[r²SCAN+rVV10] C3H9N9O2 (P21): B/G ratio = 2.98, longitudinal speed of sound = 4.20 km/s, transverse elastic wave velocity vt = 2.02 km/s, vm = 2.27 km/s, Debye temperature (ΘD) = 331 K, minimum phonon thermal conductivity = 1.1 W/m-K
[r2SCAN] AuNbTi2N (P4/mmm): ΘCW = 175 K
[r2SCAN] PdNiLa2P2 (P-6m2): ⟨V_Bader⟩(La) = 20.9 Å^3, ⟨V_Bader⟩(Ni) = 16.0 Å^3, ⟨V_Bader⟩(Pd) = 20.0 Å^3, ⟨V_Bader⟩(P) = 21.8 Å^3
[r²SCAN+rVV10] amorphous B62Si26Zr12 oxide (remark: a learned potential made the glass): mass density = 2.403 g/cm^3, Young's modulus = 40.188 GPa, average number of nearest neighbors per cation = 3.613, average bond distance = 1.574 Å, formation energy per atom = -2.766 eV per atom
[r²SCAN+rVV10] NpRbS2 (R-3m): opposite-spin valence band edge below the VBM = 2.32 eV, fully spin-polarised energy range at the bottom of the conduction band = 0.47 eV
[r²SCAN+rVV10] NbS3-I (P-1): elastic constant C45 = -0.2 GPa, elastic constant C46 = 1.5 GPa, elastic constant C56 = 0.1 GPa
[r2SCAN] TiZrGe (P4/nmm): calculated bandgap = 0.00 eV
[PBEsol+DMFT] Al6Ni3Pt(11-20) surface (P3m1), thickness t = 4.1 Å: largest paramagnetic-state d-shell local moment at long times = 0.052 μB, maximum instantaneous local moment of a d shell = 0.953 μB, ratio of the quasiparticle effective mass to the band mass = 1.094
[r2SCAN] TiLuO3Br (C2/m): electron effective mass me* along the b direction = 2.5 m_0, electron effective mass along a direction 7° from [100] = 40 m_0
[HSE06+SOC] Sb2TeSe2 (R3m): intrinsic thermopower at 300 K = -55 μV K⁻¹, intrinsic thermopower at 600 K = 23 μV K⁻¹, intrinsic thermopower at 900 K = 37 μV K⁻¹
[r²SCAN+rVV10] PuInSrCl6 (P-31c): separation of the two highest valence bands in the VBM spin channel = 0.00 eV, energy offset to the valence-band maximum of the other spin channel = 0.77 eV
[r2SCAN] Sc4GeAsS2 (P2/m): real dielectric function ε1(633 nm) = 6.6, imaginary permittivity ε″ at 633 nm = 12
[r2SCAN] Cu3As2O8 (P-1): calculated slope of the minimum direct gap vs. ln(V/V0) = 0.93 eV, d(log moment)/d(log volume) = 0.03, hydrostatic bulk modulus = 49.5 GPa
[r²SCAN+SOC] β-Zn3BO7P: spin-splitting energy ΔE (VB) = 2 meV, spin-splitting energy ΔE (CB) = 0.00 meV
[r²SCAN+SOC] BaGe(BO3)2 (R-3): spin-splitting energy ΔE (VB) = 0.00 meV, spin-splitting parameter α of the valence band = 0.00 eV Å, spin-splitting energy ΔE (CB) = 0.00 meV, k-linear conduction-band spin-splitting coefficient = 0.00 eV Å
[r2SCAN] AgPt5Ge (P4/mmm): L* (CIELAB colour) = 84, a* coordinate in CIELAB color space = 0.00, b* value = 7, C*ab = 7
[r2SCAN] RuSi (Pnma): real dielectric function ε1(633 nm) = 8.3, imaginary permittivity ε″ at 633 nm = 16
[r2SCAN] orthorhombic CrHoO3: elastic shear modulus = 108 GPa, Young's modulus = 277 GPa
[SG4] L12 InAg3, Pt substituting for In, sublattice concentration 1/8: density of states within about 0.4 eV of the Fermi energy = 0.295 states/eV per atom
[r2SCAN] Ga2Pt2Y (P4/nmm): elastic constant C11 = 155 GPa, elastic constant C12 = 144 GPa, elastic constant C13 = 126 GPa, elastic constant C33 = 193 GPa, elastic constant C44 = 48.8 GPa, elastic constant C66 = 51.9 GPa
[r2SCAN] RhLi4H6 (R-3c): ⟨V_Bader⟩(Li) = 3.7 Å^3, ⟨V_Bader⟩(Rh) = 18.5 Å^3, ⟨V_Bader⟩(H) = 10.2 Å^3
[r2SCAN] Pt10LaCaSb2 (R-3): ρ = 15.1 g/cm^3
[r2SCAN] PuTl3 (Pm-3m): density of states within about 0.4 eV of the Fermi energy = 1.532 states/eV per atom, maximum site-projected spin moment = 5.612 μB
[r2SCAN] InRuCo2N (P4/mmm): saturation magnetisation μ_0M_s = 0.033 T, degree of spin polarisation at the Fermi energy = -23 %